Computed values

We ran r²SCAN+rVV10 on BaSn3Sb4 in #62 and found that its energy above hull is 0.0 meV/atom, its cohesive energy is 3.35 eV/atom, its states at Fermi level is 0.03 per eV per atom, its unenhanced Sommerfeld coefficient is 0.56 mJ/(mol K²), its density is 6.03 g/cm³ and its formation energy with spin-orbit coupling is -0.373 eV/atom.

We ran DFT-r2SCAN on In7Sn4Bi in C2/m and found that its cohesive energy is 2.64 eV/atom, its states at Fermi level is 0.46 per eV per atom, its unenhanced Sommerfeld coefficient is 13.0 mJ/(mol K²), its density is 7.48 g/cm³ and its formation energy with spin-orbit coupling is 0.037 eV/atom.